Calculated properties

At the DFT-HSE06 level, a neutral yttrium vacancy in LiPo2Y (R-3m, no. 166) (28-atom host supercell) shows a calculated maximum gap around the Fermi energy of 1.243 eV, a calculated gap between the highest occupied and lowest unoccupied levels of 0.000 eV and a largest local spin magnetic moment μ_spin of 0.101 Bohr magnetons.
At the DFT-r2SCAN level, the (101) surface of tetragonal Mn3Ge (I4/mmm) (ending in half a plane of Mn over Ge and, on the other side, ending in half a plane of Mn over Mn and Mn) shows an average isotropic surface stress (positive = tensile) of 0.0 N/m.
At the HSE06 with spin–orbit coupling level, AgAs2 (P21/c, no. 14) shows a σ/τ at zero doping and T = 600 K of 0.00081 ×10¹⁸ per Ω m s and a σ/τ at zero doping and T = 900 K of 0.039 ×10¹⁸ per Ω m s.
At the r2SCAN+U level, WMoO6 (R-3) shows a shear modulus μ of 71 GPa and a Young's modulus of 150 GPa.
According to DFT-r2SCAN, In5NaS8 (F-43m, no. 216) has an average Na Bader charge of 0.84 e, an average In Bader charge of 1.44 e and an average S Bader charge of -1.01 e.
According to r2SCAN+U, AgO12Pu3Tl2 (R-3m, no. 166) has a volume per atom of 16.3 Å3/atom.
According to HISS, Cu5Ti (F-43m, no. 216) (+1.5% strain along the [110] axis, no transverse cell relaxation) has a calculated E_g of 0.00 eV.
At the r2SCAN+rVV10 level, AuSbTe (C2/c, no. 15) (absolute temperature 300 K) shows a median phonon mean free path for heat conduction of 37 nm, a median velocity of the phonons responsible for heat conduction of 1.4 km s⁻¹ and a median lifetime of the phonons responsible for heat conduction of 26 ps.
According to SevenNet-0 (machine-learned potential), Rh4Sb4SeS3 (R3) has a lowest optical-branch frequency at the BZ center (negative for an imaginary mode) of 62.09 cm-1.
According to r2SCAN with HSE06 band edges, lanthanum incorporated on the tin sublattice in rutile tin dioxide (P42/mnm, no. 136) (remark: further charges may be stable) has a (1-/0) CTL above the VBM of 0.95 eV and a (1-/0) CTL below the CBM of 1.89 eV.
According to HSE06+D3(BJ), Sn2GeSe6 (R-3) has a calculated min. direct gap of 1.186 eV.
According to PET-OMat-S (machine-learned potential), BaTe4Tl2 (Cccm, no. 66) has a lowest optical-branch frequency at the BZ center (negative for an imaginary mode) of 17.75 cm-1.
According to DFT-r2SCAN, AuPt3Sc4 (R-3m, no. 166) has an ω_p of 5.41 eV, a root mean square (RMS) electron velocity on the Fermi surface of 6.37 ×10⁵ m/s, a ρ_0λ product of 11.4 ×10⁻¹⁶ Ω m², a smallest principal plasma frequency of 5.35 eV, a largest principal value of ω_p of 5.45 eV and a ρ × λ (best axis) of 11.3 ×10⁻¹⁶ Ω m².
At the mBJ level, TiSiC2 (P63mc) (+0.75% uniaxial strain along [11-20]) shows a conduction-band effective mass of 0.83 m_e.
According to r2SCAN+rVV10, GaS4Y5 (Cmcm, no. 63) has a net spin moment of 0.00 μ_B/atom.
According to DFT-r2SCAN, CoCuPt2Ti2Zn2 (P-4m2, no. 115) has a Ti-3d N(E_F) per eV per Ti atom of 1.06, a Co-3d N(E_F) per eV per Co atom of 0.34, a Pt-5d N(E_F) per eV per Pt atom of 0.19, a Cu-3d N(E_F) per eV per Cu atom of 0.18 and a Zn-3d N(E_F) per eV per Zn atom of 0.010.